Values from experiment

formula & method & Sommerfeld coefficient [mJ/(mol K²)] \\
\hline
CeAl3 & experiment & 1620 \\
Be & experiment & 0.17 \\
Cr0.95V0.05 (Im-3m, bcc) & experiment & 2.3 \\
UAlNi (P-62m, Fe2P type) & experiment & 167 \\
MnSi (P213, polycrystal, B20, zero field, 2-18 K fit including magnetic spin-wave term) & experiment & 37 \\
TaS2 (1T, quenched; linear fit, low-temperature points deviate upward) & experiment & 1.4 \\
W & experiment & 1 \\
ZrZn2 (amorphous, as-sputtered, pressed pellet, non-magnetic) & experiment & 15 \\